monoclinic SnSc4GeS2 in P2/c, superlattice with a 2 + 2 repeat by r2SCAN meta-GGA (remark: doubtful: it includes the strain energy of another functional's geometry) -> ΔE_f -1.38 eV/atom
amorphous Ta84Te16 oxide by r2SCAN meta-GGA (remark: a learned potential made the glass) -> static dielectric constant 20.532